Computed values

We ran DFT-r2SCAN on LiY2TaO6 (R3, #146) and found that its avg. Bader vol. (Li) is 3.5 Å^3, its avg. Bader vol. (Y) is 12.8 Å^3, its avg. Bader vol. (Ta) is 9.1 Å^3 and its avg. Bader vol. (O) is 15.1 Å^3.
When PuWB3 (P2_1/m, #11) is calculated with DFT-r2SCAN, the avg. Bader vol. (Pu) is 17.9 Å^3, the avg. Bader vol. (W) is 13.7 Å^3 and the avg. Bader vol. (B) is 8.5 Å^3.
We ran r2SCAN+rVV10 on BaTiTe3 (P6_3/mmc, #194) and found that its avg. Bader vol. (Ba) is 29.5 Å^3, its avg. Bader vol. (Ti) is 10.8 Å^3 and its avg. Bader vol. (Te) is 39.6 Å^3.
When InPuVCl6 (P-31c) is calculated with r2SCAN+U, the avg. Bader vol. (In) is 33.1 Å^3, the avg. Bader vol. (Pu) is 20.7 Å^3, the avg. Bader vol. (V) is 11.5 Å^3 and the avg. Bader vol. (Cl) is 33.4 Å^3.
We ran DFT-r2SCAN on Ca2NiZn (Amm2, #38) and found that its avg. Bader vol. (Ca) is 16.4 Å^3, its avg. Bader vol. (Ni) is 31.9 Å^3 and its avg. Bader vol. (Zn) is 30.7 Å^3.
We ran DFT-r2SCAN on Ba3Dy2O5Cl2 (I4/mmm, #139) and found that its avg. Bader vol. (Ba) is 25.2 Å^3, its avg. Bader vol. (Dy) is 13.4 Å^3, its avg. Bader vol. (O) is 15.8 Å^3 and its avg. Bader vol. (Cl) is 31.1 Å^3.
We ran r2SCAN+rVV10 on BaNiSb (P2_13, #198) and found that its avg. Bader vol. (Ba) is 28.3 Å^3, its avg. Bader vol. (Ni) is 19.6 Å^3 and its avg. Bader vol. (Sb) is 33.2 Å^3.
When CeGd3S4 (C2/m) is calculated with DFT-r2SCAN, the avg. Bader vol. (Ce) is 21.2 Å^3, the avg. Bader vol. (Gd) is 17.7 Å^3 and the avg. Bader vol. (S) is 26.3 Å^3.
When CuSc2NpO8 (C2/m, #12) is calculated with r2SCAN+U, the avg. Bader vol. (Cu) is 9.3 Å^3, the avg. Bader vol. (Sc) is 8.7 Å^3, the avg. Bader vol. (Np) is 13.1 Å^3 and the avg. Bader vol. (O) is 13.4 Å^3.
When MgZr5Sn3 (P6_3/mcm, #193) is calculated with DFT-r2SCAN, the avg. Bader vol. (Mg) is 9.4 Å^3, the avg. Bader vol. (Zr) is 18.7 Å^3 and the avg. Bader vol. (Sn) is 30.4 Å^3.